Calculated properties

formula, space group, theory, result
monoclinic CdFe16Ge7O32, #8, r2SCAN+U, conventional cell volume (112 atoms) 1213 Å³; volume per atom 10.83 Å³
tetragonal W2Mo intermetallic, #123, SCAN, conventional cell volume (Z = 2) 93.80 Å³; volume per atom 15.63 Å³